compound, space group, functional, result
Al4Au2PtPdCa2, "Amm2, no. 38", r²SCAN-L, volume of the conventional unit cell (20 atoms) 393.7 Å³; volume per atom 19.69 Å³
GaPtCa2O6, "R-3, no. 148", HSE06, "cell volume V (hexagonal axes, 30 atoms) 337.0 Å³; volume per atom 11.23 Å³"
ordered Cd0.5Zn0.5Te, "P-4m2, no. 115", GGA-PBE, volume of the conventional unit cell (4 atoms) 131.0 Å³
SbAl3As4, "P3m1, no. 156", SOGGA, cell volume V 199.9 Å³; number of atoms in the cell 8